Compound & Space group & Case & Functional & δ(Ir) relative to metallic Ir [mm/s] \\
\hline
AgIrCa$_2$N & P4/mmm, #123 & 193Ir Mössbauer spectroscopy & r2SCAN meta-GGA & 1.40 \\
IrAg$_2$RbCl$_8$ & P$\bar{1}$, #2 & 193Ir Mössbauer spectroscopy & r2SCAN+rVV10 & -1.21 \\
Pt$_2$IrLi & Cmmm, #65 & 193Ir Mössbauer spectroscopy & r2SCAN meta-GGA & 0.14 \\
Ir$_2$NiV$_3$ & Cmmm, #65 & 193Ir Mössbauer spectroscopy & r2SCAN meta-GGA & 1.58 \\
Zn$_6$IrMg$_2$ & P4$_2$/mnm, #136 & 193Ir Mössbauer spectroscopy & r2SCAN meta-GGA & -0.44 \\
IrOsRbP$_2$ & I$\bar{4}$m2, #119 & 193Ir Mössbauer spectroscopy & r2SCAN meta-GGA & -0.30 \\